Q: What does DFT (r2SCAN) give for a (0001)-oriented PbHgCa surface (P6_3/mmc, hexagonal) (HgPb-terminated, with Ca beneath)?
A: The workfunction is 4.4 eV.

Task: estimate the DFT (r2SCAN) result for Ba2NiCuN (P4/mmm).
Answer: barium electric field gradient (V_zz) -26.4 ×10²¹ V/m², η_Q(Ba) 0.51, magnitude of the Ba quadrupole coupling constant 150 MHz, highest NQR transition frequency for Ba 78.3 MHz, nickel electric field gradient (V_zz) -2.80 ×10²¹ V/m² and η_Q(Ni) 0.00

Q: What does DFT (r2SCAN) give for zirconium-aluminum-silicon glass (50 at.% Zr, 19 at.% Al and 31 at.% Si) (remark: a learned potential made the glass)?
A: The DC electrical resistivity at room temperature in the Kubo–Greenwood formalism is 229 μΩ cm.

Task: estimate the DFT (r2SCAN) result for In4CuNiCo2 (Pmm2, orthorhombic).
Answer: density of states within about 0.4 eV of the Fermi energy 0.430 states/eV per atom, spin polarization around the Fermi energy -28.11 % and maximum atom-resolved spin moment 1.149 μB

Q: What does r2SCAN+rVV10 give for Ga2Sr8O (C2/m, monoclinic)?
A: The logarithmic derivative of the magnetic moment with respect to volume is -0.39 and the bulk modulus (K) is 19.2 GPa.

Task: estimate the PBE+U result for MnSiO3 clinopyroxene (remark: in its own antiferromagnetic order).
Answer: net spin moment 0.0 μB/atom

Q: What does HSE06 + SOC give for electrons in CsK2Sb (Fm-3m)?
A: The Seebeck coefficient at 600 K and a carrier concentration of 1e+18 cm⁻³ is -398 μV K⁻¹, the Seebeck coefficient at 600 K and a carrier concentration of 1e+19 cm⁻³ is -227 μV K⁻¹ and the Seebeck coefficient at 600 K and a carrier concentration of 1e+20 cm⁻³ is -140 μV K⁻¹.

Task: estimate the DFT (r2SCAN) result for a random solid solution of Ba1.286Sr0.714In2O5 (Ima2).
Answer: enthalpy of mixing 2.7 meV per atom, interaction parameter of mixing Ω_mix 0.054 eV per shared site, ρ_calc 6.13 g/cc and volume in excess of the Vegard's law prediction 0.1 %

Q: What does PET-OMat-S (machine-learned potential) give for Hg8S6SeTe (R3m)?
A: The elastic stiffness coefficient c44 is 13.48 GPa, the Hill-averaged Poisson ratio is 0.350, the polycrystalline longitudinal sound velocity is 2.982 km s⁻¹, the transverse sound velocity v_t of the polycrystalline aggregate is 1.433 km s⁻¹ and the Debye temperature Θ_D from the average sound velocity is 156.9 K.

Task: estimate the DFT (r2SCAN) result for trirutile MgSb2O6 (300 K).
Answer: median free path of the heat carriers 110 nm, median velocity of the phonons responsible for heat conduction 4.0 km s⁻¹ and median phonon scattering time for heat-carrying modes 25 ps

Task: estimate the DFT (r2SCAN) result for TaPt6Zn (P4/mmm).
Answer: average volume per atom 15 Å³ per atom

Q: What does r2SCAN+rVV10 with HSE06 band edges give for a Ca4Bi2O(001)/Ba4As2O(001) stack?
A: The valence band offset ΔE_v (positive if lower in Ba4As2O) is 1.78 eV and the conduction band offset ΔE_c (positive if lower in Ba4As2O) is 1.57 eV.

Q: What does SOGGA give for Bi2Cu2O2SSe (P4mm, tetragonal)?
A: The effective mass of electrons is 0.18 m_0.

Task: estimate the DFT (r2SCAN) result for Ir3RhCa2Ge4 (P-4m2, tetragonal).
Answer: ΔH_f -0.7 eV/atom

Q: What does r2SCAN+rVV10 give for a Ni3Sn4(001)/Bi2Te3(0001) junction?
A: The minimum atom–atom distance between film and substrate is 2.51 Å and the interface dipole is -0.0182 eV.

Task: estimate the r2SCAN with HSE06 band edges result for a missing N atom in Ta3O6N (Cm, monoclinic) (2a site (0.94, 0, 0.79), most favorable growth conditions for the defect) (remark: further charges may be stable; By its imaginary polar vibration the perfect crystal would distort at 0 K, and these numbers are for the undistorted form).
Answer: defect formation energy at the valence band maximum (q = +3) -6.02 eV, defect formation energy at the valence band maximum (q = +2) -3.53 eV and defect formation energy at the valence band maximum (q = +1) -0.79 eV

Q: What does DFT (r2SCAN) give for a (101)-oriented V2AlO4 surface (Fd-3m, cubic)?
A: The workfunction is 2.8 eV.

Task: estimate the DD-RSH-CAM result for MgY2GeO6 (P2_1/c, monoclinic).
Answer: calculated DD-RSH-CAM band gap 8.06 eV

Q: What does DFT (r2SCAN) give for IrPtZnGa (Pmmm)?
A: The real relative permittivity (n² − k²) at 633 nm is -1.4 and the ε_2 at 633 nm is 17.

Task: estimate the DD-RSH-CAM result for F at the S position in Ga5As3S3 (Pmm2, orthorhombic) (on the 1b lattice site at 0, 0.5, 0.8).
Answer: ε(1-/1+) − E_v 1.72 eV and E_c − ε(1-/1+) 0.26 eV

Q: What does DFT (PBEsol) give for a sheet of Ge6SnSe8?
A: The calculated largest energy gap near the Fermi level is 0.649 eV and the calculated E_gap (HOMO-LUMO) is 0.649 eV.

Task: estimate the DFT (r2SCAN) result for garnet-type Sc2Li3Na3F12 (300 K).
Answer: frequency at which the normalised accumulated lattice thermal conductivity reaches 50% 43 cm⁻¹ and frequency at which the normalised accumulated lattice thermal conductivity reaches 90% 418 cm⁻¹

Task: estimate the r2SCAN+rVV10 result for BaIn2Te2Se2 (Cccm) (at 300 K).
Answer: cubic anharmonicity of the forces at classical thermal amplitudes as a percentage of the harmonic term 20, percentage contribution of four-phonon processes to the scattering of heat-carrying phonons 8 and percentage of lattice thermal conductivity from wave-like tunnelling 7

Q: What does DFT (r2SCAN) give for GeTe2 (P4_2/mnm, tetragonal)?
A: The density of states within about 0.2 eV of the Fermi energy is 0.781 states/eV per atom.

Task: estimate the r2SCAN+rVV10 result for Hf3Sr2S8 (C2/m, monoclinic).
Answer: single-crystal elastic constant C46 4.0 GPa

Q: What does DFT (r2SCAN) give for CuTi2H2 (I4/mmm, tetragonal) (remark: metallic, and in good metals electrons carry most of the heat)?
A: The ratio of bulk to shear moduli (K/G) is 4.37, the longitudinal sound velocity is 5.93 km s⁻¹, the transverse elastic wave velocity v_t is 2.48 km s⁻¹, the mean sound velocity v_m is 2.81 km s⁻¹, the θ_Debye is 388 K and the lower limit of lattice thermal conductivity is 1.3 W/mK.

Task: estimate the r2SCAN+rVV10 result for BiLa2As (P6_3/mmc, hexagonal).
Answer: average volume per atom 33 Å³ per atom

Q: What does hybrid DFT (HSE06) give for VAlO3 (P2_1/m, monoclinic)?
A: The max. abs. magnetic moment per V atom (within atomic spheres) is 1.56 μB.

Q: What does DFT (r2SCAN) give for Zr4MgSc5 (P4/mmm, tetragonal)?
A: The Sc 3d projected DOS at the Fermi level (states/eV per Sc atom) is 0.79 and the Zr 4d projected DOS at the Fermi level (states/eV per Zr atom) is 1.04.

Q: What does r2SCAN + SOC give for Cr5InSe8 (F-43m, cubic)?
A: The spin magnetization is 0.64 T.

Q: What does SevenNet-l3i5 (machine-learned potential) give for TeO2 (Ima2, orthorhombic)?
A: The ΔH_f is -1.0 eV/atom.
As measured, TeO2 (P41212) has a formation enthalpy of -77.1 kcal/mol (298 K).

Q: What does r2SCAN+rVV10 with HSE06 band edges give for P42/nmc ZrO2(101) on P63/m Ba4Ta2O9(0001)?
A: The valence band offset ΔE_v (positive if lower in Ba4Ta2O9) is -3.87 eV and the conduction band offset ΔE_c (positive if lower in Ba4Ta2O9) is -3.78 eV.